Sc(0001)/TiSi<sub>2</sub>(001) (C49 structure) was studied in r2SCAN+rVV10 (remark: this method failed its lab check), where its work of separation (WoS) equals 3.22 J m-2, its min(W<sub>sep</sub>, 2γ_metal) equals 3.00 J m-2 and its equilibrium wetting angle θ<sub>eq</sub> equals 0 degrees.
Within r2SCAN+rVV10, C6H12CaO12Zn (C2/c) is found to have an E<sub>hull</sub> of 69 meV/atom, a cohesive energy of 4.69 eV atom⁻¹ and a ρ of 2.23 g/cm³.
Ca3In2Si3O12 (Ia-3d) was studied in r²SCAN, where its bulk modulus equals 143 GPa.
A (100) film of In8Se (about 11 Å thick) was studied in HISS (remark: doubtful: this k-mesh is coarse for a metal), where its electron work function equals 3.98 eV.
Ag<sub>2</sub>AlBS<sub>4</sub> (I-4, #82) was studied in r2SCAN+rVV10, where its lattice contribution to the thermal conductivity at 300 K, maximized over direction (Boltzmann equation, r2SCAN functional) equals 1.29 W/(m·K) and its gain in phonon thermal conductivity at 300 K on removing isotope scattering (r2SCAN with a dispersion correction) equals 1.18 %.
Na<sub>3</sub>Mg<sub>2</sub>P<sub>5</sub>O<sub>16</sub> (P2/c, #13) (at T = 300 K) was studied in r²SCAN, where its lattice thermal conductivity equals 1.6 W/(m·K), its isotope-pure lattice thermal conductivity (LTC) equals 1.6 W/(m·K), its κ<sub>L</sub> at 100 nm grain size equals 1.5 W/(m·K), its lattice thermal diffusivity α<sub>L</sub> equals 0.76 mm²/s, its isochoric volumetric heat capacity equals 2.15 MJ/(m³ K) and its mode-heat-capacity-weighted average anharmonic linewidth as a percentage of frequency equals 3.4.
Within r²SCAN, ordered Sr<sub>0.5</sub>Ca<sub>0.5</sub>Ga (Cmcm, #63) is found to have a strontium 4d density of states at the Fermi energy per eV per strontium atom of 0.74, a calcium 3d density of states at the Fermi energy per eV per calcium atom of 0.60, a gallium 4s density of states at the Fermi energy per eV per gallium atom of 0.027 and a gallium 4p density of states at the Fermi energy per eV per gallium atom of 1.06.
Within r²SCAN, Ge<sub>3</sub>MoN<sub>3</sub> (P2<sub>1</sub>/c, #14) is found to have a magnetic moment of 0.00 Bohr magnetons per atom.
Au2InGaSe4 (I-4) was studied in r2SCAN+rVV10, where its imaginary dielectric function ε<sub>2</sub> (interband only) at 3 eV equals 6.9 and its imaginary dielectric function ε<sub>2</sub> (interband only) at 5 eV equals 7.0.
Within r²SCAN, MgBeSe2 (Cm) (remark: signs depend on the cell's orientation) is found to have a r<sub>42</sub>^el of 0.29 pm/V, a r<sub>23</sub>^el of 0.29 pm/V, a r<sub>11</sub>^el of -0.55 pm/V, a r<sub>62</sub>^el of 0.20 pm/V, a r<sub>33</sub>^el of -0.35 pm/V and a r<sub>13</sub>^el of -0.32 pm/V.
Within PBEsol, ordered TiCd<sub>0.75</sub>Hg<sub>0.25</sub> (I4/mmm, #139) is found to have a softest optical mode frequency at q = 0 (negative if unstable) of 77.23 1/cm.
pyrochlore Hg<sub>2</sub>Ru<sub>2</sub>O<sub>7</sub> was studied in r2SCAN+rVV10, where its ρ equals 8.98 g/cm³ and its cohesive energy equals 4.08 eV atom⁻¹.